Computed values

[HSE06 hybrid DFT] RuAsTe in No. 14: mean atomic volume = 19.4 Å³/atom
[r2SCAN+U] In3MoO7 in No. 4: mean atomic volume = 12.1 Å³/atom